Computed values

[hybrid DFT (HSE06)] beta-Si3N4 (space group P63/m), C on N's site next to interstitial O (remark: the host may rearrange around C_N–O_i(-3); the host may rearrange around O_i(-2)): binding energy (E_F at the CBM, > 0 is attractive) = -0.78 eV
[PBE0] hexagonal lanthanum sesquioxide (space group P-3m1), complex of N substituting for O and Hf substituting for La (remark: Hf_La–N_O(+5) may not be converged; N_O(+4) may not be converged): binding energy ((Hf_La–N_O)^5+ from Hf_La^+ + N_O^4+, > 0 is attractive) = 0.43 eV